V₃Sb(100) on top of tetragonal zirconia(001); r²SCAN+rVV10 with HSE06 band edges (remark: this method failed a lab check: a barrier's change between two metals on one substrate); n-type Schottky barrier height: 1.32 eV; p-type Schottky barrier height: 4.37 eV